Computed values

HfZr5Rh6 (#12) was studied in DFT (r2SCAN), where its unit-cell volume equals 431.0 Å³ and its number of formula units Z equals 2.